Calculated properties

| Compound | Symmetry | Case | Functional | Remark | Result |
|---|---|---|---|---|---|
| monoclinic HfO2 | P21/c | Ca on Hf's site next to Mg on Hf's site | HSE06 | Ca_Hf–Mg_Hf(-4) may not be converged; shallow levels aren't counted | lowest stable net charge -4 e |
| rhombohedral YOF | R-3m | Fe interstitial (Fe_i) | HSE06 | further charges may be stable | emission linewidth at 300 K for electron capture by the +2 charge state 0.67 eV |
| CaZn2F6 | C2/m | conduction-band electrons | r2SCAN+SOC | - | (S²σ/τ)_max at T = 300 K 3.1 ×10¹⁰ W/(m K² s); (S²σ/τ)_max at T = 600 K 8.7 ×10¹⁰ W/(m K² s); (S²σ/τ)_max at T = 900 K 16 ×10¹⁰ W/(m K² s) |
| BaMgGa | P4/nmm | on the lattice of BaMgSi | r²SCAN | - | electronic density of states near the Fermi level (within about 0.2 eV) 0.681 states/eV per atom; Drude ħω_p (rms average over x, y and z) 3.244 eV; bare in-plane plasma frequency ωp,ab 3.920 eV; c-axis Drude plasma frequency 0.911 eV; orientation-averaged ρλ product 18.92 10⁻¹⁶ Ω m²; bulk resistivity × MFP, basal plane 13.22 10⁻¹⁶ Ω m² |
| MgTiZrPd | Cmm2 | - | PET-OMat-S (machine-learned potential) | - | highest Gamma-point phonon wavenumber of the calculated cell 253.4 cm⁻¹ |
| (311)-oriented ScMnCo2 surface | Fm-3m | - | r²SCAN | - | surface energy σ 1.76 J/m^2 |
| Ba3MgSb2O9 | P6_3/mmc | p-type carriers | HSE06+SOC | - | (S²σ/τ)_max at T = 300 K 13 ×10¹⁰ W/(m K² s); (S²σ/τ)_max at T = 600 K 23 ×10¹⁰ W/(m K² s); (S²σ/τ)_max at T = 900 K 30 ×10¹⁰ W/(m K² s) |
| MgGa12Al6 | R-3 | - | r²SCAN | - | ωp 8.43 eV; vF,rms 11.3 ×10⁵ m/s; λ × ρ0 8.31 ×10⁻¹⁶ Ω m²; minimum plasma frequency 8.36 eV; highest plasma frequency ωp in any direction 8.57 eV; ρ0λ along the best axis 8.19 ×10⁻¹⁶ Ω m² |
| Ho2O2Se | P-3m1 | - | HSE06 | - | high-frequency dielectric constant 4.93; optical refractive index 2.22; birefringence Δn 0.008; normal-incidence reflectivity from ε∞ 0.144; electronic polarizability αe 11.4 Å³ per formula unit |
| Ca2As | I4/mmm | - | r2SCAN+rVV10 | - | N(EF) 0.20 per eV per atom |
| Sm5DyN6 | C2/m | - | r2SCAN shifted to the HSE06 gap | 4f levels left out | calculated excess of the optical onset over the energy gap 0.24 eV; direct-transition absorption onset at α = 10 × 10⁴ cm⁻¹ 0.97 eV; direct optical absorption coefficient α at λ = 589 nm 23 per μm; maximum theoretical PV efficiency for a 0.5-micrometer-thick absorber (direct absorption only) 19.1 % |
| CsCdNpI6 | C2 | - | r2SCAN+U | - | formation energy from the elements -1.27 eV/atom |
| HfTiRu | Imma | - | r²SCAN | - | ωp 2.96 eV; vF,rms 2.55 ×10⁵ m/s; λ × ρ0 16.3 ×10⁻¹⁶ Ω m²; minimum plasma frequency 2.62 eV; highest plasma frequency ωp in any direction 3.31 eV; ρ0λ along the best axis 13.6 ×10⁻¹⁶ Ω m² |
| IrSnTe4 | P2/m | - | LDA | - | Debye characteristic temperature from elastic data 216.4 K |
| monoclinic Pt5Se4(001) grown on triclinic Te3SeO8(001) | - | - | r2SCAN+rVV10 | - | d_min (film–substrate) 2.60 Å; interfacial dipole 0.57 eV |
| CaInClBr2 | Cmcm | neutral Cl-site vacancy (VCl), 30-atom supercell, elemental reference states | HSE06 | doubtful: it includes the strain energy of another functional's geometry | energy of formation 3.86 eV |